| formula | space group | functional | remark | result |
|---|---|---|---|---|
| Rb2PdF4 | P4/mmm | r²SCAN | - | net moment per formula unit 0.00 μB |
| Mg2Mn4Se4TeS | Cm | HSE | another spin order may be lower | total spin moment 20.00 μB/formula unit |
| MoBrF2 | I41/amd | r²SCAN+U | - | net magnetic moment 0.00 μB/formula unit |
| KSc3O5 | P21/m | r²SCAN+rVV10 | - | total magnetic moment 0.00 μB/formula unit |
| Ni5Ir4Ga4 | I4/m | r²SCAN | - | net moment per formula unit 2.1 μB |
| Ru2CoPt4Al | P4/mmm | r²SCAN | not the ground state | net magnetic moment 3.97 μB/formula unit |
| CsHgSbTe3 | Pmn21 | r²SCAN | - | total spin moment per formula unit 0.00 μB |
| Rb2BaCrI6 | P-1 | r²SCAN+rVV10 | the magnetic order is undecided | magnetic moment 0.00 μB/formula unit |
| RuNbO4 | Cmmm | GGA-PBEsol | - | net moment 0.93 μB/formula unit |
| Pu3Ga | P4mm | HSE | - | total spin moment 0.00 μB/formula unit |
| SrZnS2 | Pnma | r²SCAN | - | total magnetic moment per formula unit 0.00 μB |
| CoPdPt7 | Fmm2 | r²SCAN | another spin order may be lower | total spin moment per formula unit 4.08 μB |